| crystal | symmetry | method | result |
|---|---|---|---|
| tetragonal Mn₂PdPt | I4/mmm | DFT-r2SCAN | conventional cell volume (8 atoms) 117.5 Å³ |
| B2 NiMn | Pm-3m | DFT-PBEsol | conventional cell volume (Z = 1) 23.59 Å³ |
| trigonal InSiO₃ | P3̄1m | MACE-MPA-0 (machine-learned potential) | conventional cell volume 141.3 Å³; number of formula units Z 2; volume per atom 14.13 Å³ |
| rhombohedral yttrium orthoscandate (YScO₃) | R3c | DFT-PBEsol | conventional cell volume (hexagonal axes) 380.0 Å³; number of atoms in the cell 30 |
| yavapaiite-type BaGeP₂O₈ | C2/m | DFT-HSE06 | conventional cell volume 316.3 Å³; number of atoms in the cell 24 |
| trigonal Ta₃W₂Ru | P3m1 | DFT-r2SCAN | conventional cell volume 98.47 Å³; number of atoms in the cell 6; volume per atom 16.41 Å³ |
| indium(III) nitride (InN) | - | PET-OMat-S (machine-learned potential) | conventional cell volume 64.35 Å³; number of atoms in the cell 4; volume per atom 16.09 Å³ |
| rhombohedral ordered Sn₀.₃Si₀.₇ | R3m | DFT-PBEsol | conventional cell volume (hexagonal axes, 30 atoms) 721.4 Å³; volume per atom 24.05 Å³ |
| monoclinic ZrV₂O₅ | P2₁/c | r²SCAN+U+rVV10 | conventional cell volume 685.4 Å³; number of formula units Z 8; volume per atom 10.71 Å³ |
| orthorhombic La₆CuNi₃ | Amm2 | MACE-MPA-0 (machine-learned potential) | conventional cell volume (20 atoms) 520.7 Å³; volume per atom 26.03 Å³ |
| hexagonal PtAl₃ | P6₃/mmc | OFR2 | conventional cell volume (8 atoms) 125.6 Å³; volume per atom 15.70 Å³ |
| orthorhombic V₃WC₄ | Fmm2 | DFT-PBEsol | conventional cell volume 301.1 Å³; number of formula units Z 4 |
| orthorhombic SnPb₂Mg₂Se₂Te₃ | Imm2 | DFT-r2SCAN | conventional cell volume (20 atoms) 580.5 Å³ |
| hexagonal BaRhPdPt₃ | P6̄m2 | DFT-r2SCAN | conventional cell volume (6 atoms) 113.7 Å³ |
| monoclinic Ag₂InCl₅ | Cm | r²SCAN+rVV10 | conventional cell volume (16 atoms) 411.0 Å³ |
| hexagonal Nb₅ZnGa₃ | P6₃/mcm | DFT-r2SCAN | conventional cell volume 295.7 Å³; number of formula units Z 2 |